Computed values

alpha-beryllium sulfate
functional: HSE06 hybrid DFT
volume of the unit cell: 144.2 Å³
number of formula units Z: 2

VCr2AlO6 in R3
functional: SevenNet-0+D3(BJ) (machine-learned potential)
remark: not the ground state
volume of the unit cell (hexagonal axes, Z = 3): 298.0 Å³